ScMgSn in P4/nmm was studied in r2SCAN, where its volume equals 23 Å³ per atom.
tetragonal FeRuSc₂ in P4/mmm was studied in HSE06 (remark: doubtful), where its lowest optical phonon at the zone centre (negative if imaginary) equals 129.8 cm⁻¹.
Within r2SCAN and r2SCAN+rVV10, monoclinic Ca₆Se₅Te in C2/m is found to have a highest polar longitudinal frequency of 264 cm-1.
tetragonal Cu₂InNaSe₄Ti in P4̄2m was studied in AK13, where its hole mass (harmonic mean over directions) equals 0.985 m_e.